Computed values

At the DFT (r2SCAN) level, CoNi2IrAl4 [R-3m] shows an E_hull of 32 meV atom⁻¹, a cohesive energy of 5.15 eV per atom, an electronic DOS g(EF) of 0.36 per eV per atom, a bare electronic specific heat coefficient γ of 6.72 mJ/(mol K²), a ρ_calc of 8.05 g/cc and a ΔEf with SOC of -0.707 eV per atom. At the r²SCAN+rVV10 level, rhombohedral InSbSe2 [R-3m] shows an E_hull of 162 meV atom⁻¹, a cohesive energy of 3.04 eV per atom, an electronic DOS g(EF) of 0.04 per eV per atom, a bare electronic specific heat coefficient γ of 0.40 mJ/(mol K²), a ρ_calc of 6.15 g/cc and a ΔEf with SOC of -0.319 eV per atom. According to DFT (r2SCAN), amorphous Cu66Si34 (remark: a learned potential made the glass; some cells are partly ordered) has a vibrational entropy at 300 K of 3.86 k_B per atom and a zero-point energy of 35.6 meV atom⁻¹. According to r²SCAN+rVV10, tetragonal AgAl3As2Te2 [P-4m2] has a vibrational entropy S_vib at T = 50 K of 46.4 J/(mol K), a vibrational entropy S_vib at T = 100 K of 108.8 J/(mol K), a vibrational entropy S_vib at T = 200 K of 207.2 J/(mol K), a vibrational entropy S_vib at T = 298 K of 276.8 J/(mol K), a vibrational entropy S_vib at T = 600 K of 409.6 J/(mol K) and a vibrational entropy S_vib at T = 1000 K of 509.6 J/(mol K). At the r²SCAN+rVV10 level, orthorhombic CsCuNpS3 [Cmcm] shows a Cv (T = 50 K) of 51.0 J/(mol K), a Cv (T = 100 K) of 94.2 J/(mol K), a Cv (T = 200 K) of 129.6 J/(mol K), a Cv (T = 298 K) of 139.8 J/(mol K), a Cv (T = 600 K) of 147.0 J/(mol K) and a Cv (T = 1000 K) of 148.8 J/(mol K). At the DFT (r2SCAN) level, orthorhombic Zr4Ru3Pd [Pmmm] shows an E_hull of 49 meV atom⁻¹, a cohesive energy of 6.38 eV per atom, an electronic DOS g(EF) of 0.63 per eV per atom, a bare electronic specific heat coefficient γ of 11.92 mJ/(mol K²) and a ρ_calc of 9.13 g/cc. At the DFT-PBEsol level, orthorhombic LaInTe2 [Amm2] shows a lowest zone-centre optic mode frequency (negative when imaginary) of 25.58 cm^-1, an average linear CTE at 300 K of 14.86 ppm/°C, a mode-averaged Grüneisen parameter at T = 300 K of 1.748, a Cp(300 K) of 100.08 J/(mol K) and a S(298.15 K) of 185.08 J/(mol K). According to DFT (r2SCAN), zircon-type yttrium chromate(V) (YCrO4) has an E_hull of 0.0 meV atom⁻¹, a cohesive energy of 6.00 eV per atom, an electronic DOS g(EF) of 0.52 per eV per atom, a bare electronic specific heat coefficient γ of 7.44 mJ/(mol K²) and a ρ_calc of 4.31 g/cc. At the DFT (r2SCAN) level, trigonal PmGd2N3 [P-3m1] shows an E_hull of 5 meV atom⁻¹, an electronic DOS g(EF) of 0.02 per eV per atom, a bare electronic specific heat coefficient γ of 0.30 mJ/(mol K²), a ρ_calc of 8.79 g/cc and a total magnetization excluding the 4f moments of promethium of 14 μB per formula unit. At the r²SCAN, harmonic level, orthorhombic Fe6GaB2 [Immm] shows a high-to-low edge ratio of the lowest-lying vibrational band gap at the r2SCAN level (1 if no gap opens) of 1.23, a phonon zero-point energy computed with the r2SCAN functional of 51.2 meV atom⁻¹ and a r2SCAN vibrational entropy at 298 K of 213.3 J/(mol K). At the PET-OMAD-S (machine-learned potential) level, tetragonal RuNi2Al3 [P4/mmm] shows a lowest zone-centre optic mode frequency (negative when imaginary) of 130.8 cm^-1, an average linear CTE at 300 K of 10.72 ppm/°C, an α⊥c(300 K) of 10.21 ppm/°C, a c-axis coefficient of thermal expansion (CTE) at 300 K of 11.73 ppm/°C, a mode-averaged Grüneisen parameter at T = 300 K of 1.827 and a Cp(300 K) of 135.24 J/(mol K). According to DFT (r2SCAN), orthorhombic VGaAl [Cmmm] has an E_hull of 94 meV atom⁻¹, a cohesive energy of 3.92 eV per atom, an electronic DOS g(EF) of 0.32 per eV per atom, a bare electronic specific heat coefficient γ of 2.25 mJ/(mol K²) and a ρ_calc of 5.33 g/cc. At the DFT (r2SCAN) level, hexagonal La3Pd2AgIn3 [P-62m] shows an E_hull of 0.0 meV atom⁻¹, a cohesive energy of 4.12 eV per atom, an electronic DOS g(EF) of 0.58 per eV per atom, a bare electronic specific heat coefficient γ of 12.24 mJ/(mol K²) and a ρ_calc of 8.07 g/cc. At the PBEsol+DMFT level, TaNb2VN4 [Pmm2] shows an electronic specific-heat coefficient γ of 1.064 mJ/(mol K²). At the DFT (r2SCAN) level, tetragonal Zr2Au3 [P4/nmm] shows an E_hull of 20 meV atom⁻¹, a cohesive energy of 4.96 eV per atom, an electronic DOS g(EF) of 0.41 per eV per atom, a bare electronic specific heat coefficient γ of 4.80 mJ/(mol K²), a ρ_calc of 13.36 g/cc and a ΔEf with SOC of -0.656 eV per atom. According to r²SCAN+rVV10, hexagonal ordered Ta0.5Nb0.5Te2 [P-6m2] has an E_hull of 16 meV atom⁻¹, a cohesive energy of 4.66 eV per atom, an electronic DOS g(EF) of 0.35 per eV per atom, a bare electronic specific heat coefficient γ of 2.49 mJ/(mol K²), a ρ_calc of 7.81 g/cc and a ΔEf with SOC of -0.470 eV per atom.